Calculated properties

crystal	symmetry	case	theory	remark	result
RhIn3	Cmcm	-	r2SCAN	-	electrons per atom (filled shells, Rh 4d) 8.5; band centre from the Fermi level (filled shells, Rh 4d) -2.42 eV; electrons per atom (filled shells, In 5s) 1.1; band centre from the Fermi level (filled shells, In 5s) -5.57 eV; electrons per atom (filled shells, In 5p) 1.9; band centre from the Fermi level (filled shells, In 5p) -3.65 eV
AcWO4	C2/c	-	r2SCAN+U shifted to the HSE06 gap	-	refractive index at long wavelengths 2.18; electronic permittivity 4.75; refractive index at 589 nm 2.22; birefringence at long wavelengths 0.131; birefringence at 589 nm 0.069; onset of direct absorption at 1 per μm 1.63 eV
Ti6RhAs2	P-62m	-	r2SCAN	-	width of hyperbolic range 0.00 eV; mean interband ε2 from 800 to 2500 nm 41
ZrSnS4	P2_1/m	2D sheet, 1 layer	HSE06+D3	-	cleavage energy 0.22 J/m²
CsAg5Te3	P4_2/mnm	F_Te, site 4f at 0.4 0.4 0, in the growth that favours it most	r2SCAN+rVV10 with HSE06 band edges	further charges may be stable	formation energy with Fermi level at valence band top (charge +1) 1.40 eV; formation energy with Fermi level at valence band top (charge -1) 2.37 eV
Li4V5O10	P1	-	r2SCAN+U	-	energy above hull 42 meV/atom; density 4.11 g/cm³
GaAl4N5	I-4	-	PBEsol	-	lowest optical phonon at the zone centre (negative if imaginary) 246.1 cm⁻¹; mean electronic relative permittivity 4.840; mean lattice thermal conductivity at 300 K 94.56 W/(m K); lattice thermal conductivity across the c axis at 300 K 97.29 W/(m K); lattice thermal conductivity along the c axis at 300 K 89.09 W/(m K); mean lattice thermal conductivity at 300 K with a single isotope of each element 97.62 W/(m K)
FePt4	I4/m	-	r2SCAN	-	shear modulus 76 GPa; Young's modulus 207 GPa
Sc2MnGa3	Fmmm	-	r2SCAN	-	formation energy -0.56 eV per atom
ScNi2Ge2Si	I4/mmm	-	r2SCAN	-	permittivity at 633 nm (ε1) 3.2; permittivity at 633 nm (ε2) 18
NbPt6Sn	P4/mmm	-	PET-OMat-S (machine-learned potential)	without LO-TO splitting	highest zone-center phonon 200 cm⁻¹
K2NaTlI4	P2/m	-	PBEsol	-	bulk modulus 15 GPa